Task: estimate the PBEsol result for Sc2AlSi2 (space group Immm).
Answer: volume of the conventional unit cell 171.7 Å³ and number of formula units Z 2

Task: estimate the vdW-DF3-opt2 result for LaAgZnIn (space group F-43m).
Answer: cell volume (Z = 4) 358.7 Å³

Q: What does HSE06 give for Ag2ZnSiTe4 (space group I-4)?
A: The cell volume V (Z = 2) is 481.0 Å³.

Task: estimate the r²SCAN+SOC result for LaPt4Ag (space group P-6m2).
Answer: cell volume (6 atoms) 113.8 Å³ and volume per atom 18.97 Å³

Q: What does HSE06+D3 give for Cu2WSe4 (space group I-42m)?
A: The cell volume (14 atoms) is 311.8 Å³.

Q: What does r²SCAN+rVV10 give for Lu (space group P63/mmc)?
A: The volume of the conventional unit cell (2 atoms) is 57.41 Å³ and the volume per atom is 28.71 Å³.

Task: estimate the HSE06 result for MgHg2Zn2Te5 (space group Imm2).
Answer: unit cell volume (20 atoms) 648.5 Å³

Q: What does r²SCAN give for VCr7 (space group Pm-3)?
A: The unit cell volume (8 atoms) is 93.56 Å³.